Calculated properties

crystal & space group & method & cell volume per atom [Å³/atom] \\
\hline
tetragonal zirconium nickel rhodium silicide (ZrNiRhSi2) & I-4m2, #119 & DFT (r2SCAN) & 14.4 \\